Task: estimate the r2SCAN-L result for LuVSe4 in I41/a.
Answer: unit cell volume 586.4 Å³, number of formula units Z 4 and volume per atom 24.43 Å³

Task: estimate the r²SCAN result for Ca2C3 (calcium carbide) in Pa-3, No. 205.
Answer: volume of the conventional unit cell 331.6 Å³ and number of formula units Z 4

Q: What does PET-MAD-S 1.6+D3(BJ) (machine-learned potential) give for ordered Mg0.25Cd0.5Zn0.25Te in Pmm2, No. 25?
A: The conventional cell volume (8 atoms) is 259.1 Å³ and the volume per atom is 32.39 Å³.

Q: What does MACE-MPA-0+D3(BJ) (machine-learned potential) give for HfPtSe4 (hafnium platinum selenide) in P-1, No. 2?
A: The unit-cell volume (Z = 2) is 273.4 Å³ and the volume per atom is 22.78 Å³.

Task: estimate the GAM result for LaLuY2O6 (lanthanum lutetium yttrium oxide) in Pm, No. 6.
Answer: volume of the conventional unit cell (10 atoms) 146.8 Å³

Q: What does PBEsol give for the Pd-In compound PdIn in P-6m2, No. 187?
A: The volume of the conventional unit cell (2 atoms) is 35.51 Å³.

Q: What does r²SCAN give for Li2PbO2 in P21/m?
A: The conventional cell volume is 275.2 Å³ and the number of formula units Z is 4.

Task: estimate the PBE result for KTlI2 (potassium thallium iodide) in P-3m1, No. 164.
Answer: cell volume V (4 atoms) 184.3 Å³ and volume per atom 46.08 Å³

Q: What does PBE give for CdHg4S5 (cadmium mercury sulfide) in I-4m2, No. 119?
A: The unit cell volume is 536.8 Å³, the number of formula units Z is 2 and the volume per atom is 26.84 Å³.

Q: What does r²SCAN give for LaAlSi2 (lanthanum aluminum silicide) in P-3m1, No. 164?
A: The unit cell volume (8 atoms) is 173.4 Å³.

Q: What does LDA give for HfTaMo2Ge2 (hafnium tantalum molybdenum germanide) in P4mm, No. 99?
A: The unit cell volume (Z = 1) is 96.97 Å³.

Task: estimate the LDA result for Mg4SeSTe2 in I-4, No. 82.
Answer: unit-cell volume 439.8 Å³ and number of formula units Z 2

Task: estimate the r²SCAN result for KSbF5 in Cm.
Answer: conventional cell volume 489.4 Å³, number of atoms in the cell 28 and volume per atom 17.48 Å³

Q: What does PET-MAD-S 1.6 (machine-learned potential) give for the Ba-Au compound Ba4Au3 in P-1, No. 2?
A: The unit cell volume is 292.3 Å³ and the number of atoms in the cell is 7.

Task: estimate the r²SCAN result for BeHg4Te5 (beryllium mercury telluride) in I-4, No. 82.
Answer: unit cell volume (Z = 2) 648.1 Å³

Task: estimate the PBE+D3(BJ) result for ordered Mg0.5Hg0.5ClBr in Cm, No. 8.
Answer: volume of the unit cell (12 atoms) 315.9 Å³

Task: estimate the PBEsol result for Ga2AsSb in P-4m2, No. 115.
Answer: unit cell volume 205.8 Å³ and number of formula units Z 2

Task: estimate the r²SCAN result for Nd5Ge3C in C2/m, No. 12.
Answer: unit cell volume (Z = 4) 932.8 Å³

Task: estimate the PET-OMat-S (machine-learned potential) result for barium diselenide in Cmcm, No. 63.
Answer: volume of the conventional unit cell (12 atoms) 447.4 Å³

Q: What does r²SCAN give for Ca2Ge3O8 in C2/m, No. 12?
A: The conventional cell volume (Z = 2) is 302.6 Å³.

Q: What does r2SCAN+rVV10 give for CuNb2S4 in Pmc21?
A: The volume of the unit cell (14 atoms) is 252.7 Å³.

Q: What does r2SCAN+U give for AcFeO3 in Pm-3m?
A: The unit cell volume (Z = 1) is 63.05 Å³.

Q: What does r2SCAN+U give for K2Ni3F8 (potassium nickel fluoride) in R-3m, No. 166?
A: The cell volume V (hexagonal axes) is 581.1 Å³, the number of formula units Z is 3 and the volume per atom is 14.90 Å³.

Q: What does MS-PBEl give for Ga in Cmcm?
A: The unit cell volume is 73.55 Å³ and the number of atoms in the cell is 4.

Q: What does r²SCAN give for Y8ZnC4 (yttrium zinc carbide) in C2/m, No. 12?
A: The conventional cell volume (Z = 2) is 570.4 Å³.

Q: What does PBEsol give for HfZrO4 in P-4m2?
A: The volume of the unit cell (6 atoms) is 65.66 Å³.

Task: estimate the HSE06 result for CuGeAsSe in R3m, No. 160.
Answer: cell volume V (hexagonal axes, Z = 3) 263.1 Å³ and volume per atom 21.93 Å³

Task: estimate the r2SCAN+D3(BJ) result for SiSeS in Pm, No. 6.
Answer: unit cell volume (Z = 4) 314.7 Å³ and volume per atom 26.23 Å³

Task: estimate the HSE06 result for Mo2SrSi2C in P4/mmm, No. 123.
Answer: unit cell volume 97.90 Å³ and number of formula units Z 1

Task: estimate the PBEsol result for Pd4Ni2SnGe2 (palladium nickel tin germanide) in Pm, No. 6.
Answer: cell volume V (Z = 1) 130.0 Å³

Q: What does r²SCAN give for Ca5Tb4Ge10 in Amm2?
A: The unit cell volume (Z = 2) is 891.1 Å³.

Q: What does r2SCAN+rVV10 give for NdSbTe in P4/nmm, No. 129?
A: The unit cell volume is 178.8 Å³ and the number of atoms in the cell is 6.